First-principles data

Q: What does PET-OMAD-S (machine-learned potential) give for Mo3Ti (P4/mmm, no. 123)?
A: The lowest optical phonon at the zone centre (negative if imaginary) is 146.6 cm⁻¹, the mean linear thermal expansion coefficient at 300 K is 6.005 10⁻⁶/K, the mean Grüneisen parameter at 300 K is 1.482, the heat capacity at constant pressure at 300 K is 93.04 J/(mol K) and the entropy at 298.15 K is 113.16 J/(mol K).

Q: What does DFT (r2SCAN) give for BeGePAs (I212121, no. 24)?
A: The lowest optical phonon at the zone centre (negative if imaginary) is 123.1 cm⁻¹, the mean linear thermal expansion coefficient at 300 K is 5.287 10⁻⁶/K, the mean Grüneisen parameter at 300 K is 0.729, the heat capacity at constant pressure at 300 K is 82.32 J/(mol K) and the entropy at 298.15 K is 90.52 J/(mol K).

Task: estimate the PET-OMAD-S (machine-learned potential) result for YWN3 (P21/m).
Answer: lowest optical phonon at the zone centre (negative if imaginary) 87.21 cm⁻¹, mean linear thermal expansion coefficient at 300 K 11.78 10⁻⁶/K, mean Grüneisen parameter at 300 K 1.419, heat capacity at constant pressure at 300 K 93.50 J/(mol K) and entropy at 298.15 K 101.00 J/(mol K)

Task: estimate the DFT-PBEsol result for MgLiAs (F-43m, no. 216).
Answer: lowest optical phonon at the zone centre (negative if imaginary) 248.3 cm⁻¹, mean linear thermal expansion coefficient at 300 K 15.46 10⁻⁶/K, mean Grüneisen parameter at 300 K 1.193, heat capacity at constant pressure at 300 K 68.04 J/(mol K) and entropy at 298.15 K 79.20 J/(mol K)